Crystal & Space group & Theory & Minimum waveguide pitch (two guides, λ = 1310 nm) [nm] \\
\hline
CuBTe2 & I-42d & MPB, on r²SCAN with the gap of HSE06 & 927 \\